Calculated properties

[HSEsol] In4SeS in Pm: unit cell volume = 148.5 Å³, number of atoms in the cell = 6
[r2SCAN+rVV10] cubic TiAu3Te4 in #215: unit cell volume (8 atoms) = 231.8 Å³
[DFT (r2SCAN)] cubic MoCaSrBaO6 in #216: unit cell volume (40 atoms) = 576.4 Å³, volume per atom = 14.41 Å³
[r2SCAN+U] tetragonal MnZnMg30O32 in #123: unit cell volume (Z = 1) = 599.7 Å³, volume per atom = 9.370 Å³
[DFT (r2SCAN)] orthorhombic ordered Cs0.25K0.5Li0.25H in #63: unit cell volume (32 atoms) = 692.5 Å³
[r2SCAN+U] orthorhombic YCeBa2O5 in #36: unit cell volume (36 atoms) = 640.8 Å³
[DFT (r2SCAN)] Na in Im-3m: unit cell volume = 74.55 Å³, number of atoms in the cell = 2
[DFT (r2SCAN)] orthorhombic Ag6ScY5 in #65: unit cell volume (24 atoms) = 555.6 Å³, volume per atom = 23.15 Å³
[r2SCAN+rVV10] trigonal PtWS4 in #164: unit cell volume = 112.9 Å³, number of atoms in the cell = 6
[SevenNet-l3i5 (machine-learned potential)] SnOSe in P213: unit cell volume (12 atoms) = 210.2 Å³
[DFT (r2SCAN)] tetragonal AlAgSiTe4 in #82: unit cell volume (14 atoms) = 435.4 Å³
[DFT (r2SCAN)] tetragonal PtRa7Na in #107: unit cell volume = 1131 Å³, number of atoms in the cell = 18
[PET-OMat-S (machine-learned potential)] CsLaAs in Imm2: unit cell volume = 443.7 Å³, number of atoms in the cell = 12
[BEEF-vdW] monoclinic Sn3Pt2 in #11: unit cell volume = 240.7 Å³, number of atoms in the cell = 10, volume per atom = 24.07 Å³
[PBE+D3(BJ)] trigonal Ca2PF in #164: unit cell volume (Z = 1) = 88.43 Å³
[r2SCAN+U+rVV10] monoclinic VCrF5 in #15: unit cell volume = 356.2 Å³, number of formula units Z = 4
[DFT (PBEsol)] tetragonal Fe2SmC2 in #139: unit cell volume = 115.3 Å³, number of formula units Z = 2
[EAM (force field)] tetragonal CuAuPd in #107 (remark: doubtful: it relaxed to a cell whose proportions differ from the given one's by over 8%): unit cell volume (6 atoms) = 87.68 Å³
[DFT (PBEsol)] CaPdP2O6 in R3: unit cell volume (hexagonal axes, 30 atoms) = 452.5 Å³, volume per atom = 15.08 Å³
[OFR2] tetragonal Zn2Ca3Sr in #99: unit cell volume = 184.7 Å³, number of formula units Z = 1
[DFT (r2SCAN)] rhombohedral ordered Ge0.75Si0.25 in #160: unit cell volume (hexagonal axes) = 266.0 Å³, number of atoms in the cell = 12
[r2SCAN+U+rVV10] tetragonal TiO5Se in #85: unit cell volume (Z = 2) = 163.2 Å³
[PET-OMat-S (machine-learned potential)] SrBiFeTiO6 in R3 (remark: not the ground state): unit cell volume (hexagonal axes) = 382.8 Å³, number of formula units Z = 3
[DFT (r2SCAN)] monoclinic TaLaCa2O6 in #7: unit cell volume (Z = 2) = 272.8 Å³